DFT results

chalcopyrite CuGaS2 (I-42d) / r2SCAN / hole polaron coupling constant α 0.49 / Frohlich parameter (electron) 0.25